DFT results

When Mg4TeSe3 (space group P-43m, cubic) is calculated with r²SCAN, the unit-cell volume is 223.5 Å³, the number of formula units Z is 1 and the volume per atom is 27.93 Å³.

We ran PBEsol on Ti3N (space group P6322) and found that its unit-cell volume (Z = 2) is 107.7 Å³.

When Ga2Zn15La2 (space group R-3m, rhombohedral) is calculated with r²SCAN, the unit-cell volume (hexagonal axes) is 937.6 Å³ and the number of formula units Z is 3.

We ran LDA on VAg3O4 (space group Imm2, orthorhombic) and found that its unit-cell volume is 213.9 Å³ and its number of formula units Z is 2.